Simulation summary

tetragonal NbMnPd6 in P4/mmm; r2SCAN; interband imaginary permittivity ε″ at 0.5 eV 13; interband imaginary permittivity ε″ at 0.75 eV 19; interband imaginary permittivity ε″ at 1 eV 29; interband imaginary permittivity ε″ at 1.25 eV 40; interband imaginary permittivity ε″ at 1.5 eV 43; interband imaginary permittivity ε″ at 2 eV 39
P6/mmm ScB2(0001) on R3m InSe(0001); r2SCAN+rVV10 (remark: this method failed a lab check: work of separation); work of separation W_sep 2.19 J m-2
K3Bi2(AsO4)3 in C2/c; r2SCAN shifted to the HSE06 gap; optical absorption edge at 1 μm⁻¹ (direct transitions only) 4.99 eV; calculated offset of the absorption onset above the band gap 0.04 eV; optical absorption edge at 10 μm⁻¹ (direct transitions only) 5.34 eV; direct optical absorption coefficient α at λ = 589 nm 0.00 per μm; limiting efficiency of a 0.5-micrometre-thick solar cell based on the direct absorption spectrum 0.0 %
triclinic Cu3Fe4V6O24 in P1, (01-1) face, outermost layer O, subsurface a half-occupied layer of Cu2O2 and VO, from the bulk band edges; r2SCAN+U; surface electron affinity (EA) 5.7 eV